r2SCAN predicts that GaCo8 (space group #139) (remark: metallic, and in good metals electrons carry most of the heat) has a B/G ratio of 2.19, a longitudinal sound velocity of 5.94 km/s, a v_t of 3.16 km/s, a Debye-averaged speed of sound of 3.54 km/s, a θ_Debye of 472 K and a minimum phonon thermal conductivity of 1.4 W/m·K.
r2SCAN predicts that MoRh2Ir (space group Cmcm) has an electronic DOS at the Fermi energy of 0.73 per eV per atom.
r2SCAN gives NbGdO4 (space group #13) (remark: without LO-TO splitting) a highest-frequency Γ mode without LO–TO splitting of 799 1/cm.
r²SCAN+U predicts that GaCoMgO4 (space group #91) (calculated at 300 K) has a grain-interior phonon thermal conductivity parallel to a at 100 nm grain size of 18 W/m·K, a lattice thermal conductivity along the b axis within a single 100 nm grain of 18 W/m·K and a lattice thermal conductivity along the c axis within a single 100 nm grain of 20 W/m·K.
r2SCAN gives Ga4Rh2Ba3 (space group #12) a free-carrier plasma energy without interband screening of 2.62 eV, a minimum Drude plasma frequency over polarization directions of 1.88 eV, a first (lowest) plasmon energy of 10.97 eV, a plasmonic quality factor −ε_1/ε_2 at 633 nm of 0.09, a solar energy absorption of an opaque layer of 45 % and a luminous transmittance of a 10 nm thick film of 32 %.
r²SCAN+rVV10 predicts that ordered CuTe0.75S0.25 (space group #121) has a density ρ of 6.21 g/cm3, an E_hull (compound itself excluded from the hull) of 24 meV atom⁻¹, an atomization energy per atom of 3.49 eV per atom and an electronic DOS g(E_F) of 0.68 per eV per atom.
r2SCAN gives KGd(CO3)2 (space group Pmc21) a G of 30 GPa and a Young's modulus of 77 GPa.
r2SCAN gives PdVNb2 (space group #123) a stiffness matrix element C11 of 247 GPa, a stiffness matrix element C12 of 164 GPa, a stiffness matrix element C13 of 164 GPa, a stiffness matrix element C33 of 229 GPa, a stiffness matrix element C44 of 24.0 GPa and a stiffness matrix element C66 of 22.4 GPa.
r2SCAN predicts that Cu4MgSr (space group #216) has a mean atomic volume of 16.5 Å³ per atom.
r2SCAN predicts that BaAg2Sn2 (space group I4/mmm) has a theoretical fundamental gap including spin–orbit effects of 0.00 eV.
HSE06 predicts that TcRb2Br4Cl2 (space group #139) has a theoretical smallest valence-to-conduction band separation at the same k-point of 2.69 eV.
r²SCAN+rVV10 predicts that PaIn3Y2Te6 (space group #12) has a PDOS(E_F) of yttrium 4d orbitals per eV per atom of Y of 0.39, a PDOS(E_F) of indium 5s orbitals per eV per atom of In of 0.005, a PDOS(E_F) of indium 5p orbitals per eV per atom of In of 0.031, a PDOS(E_F) of protactinium 6d orbitals per eV per atom of Pa of 0.34, a PDOS(E_F) of protactinium 5f orbitals per eV per atom of Pa of 1.52 and a PDOS(E_F) of tellurium 5s orbitals per eV per atom of Te of 0.002.